Computed values

compound	space group	method	cell volume [Å³]	number of atoms in the cell
AgAs2FeNa2	P-4m2	DFT-r2SCAN	122.6	6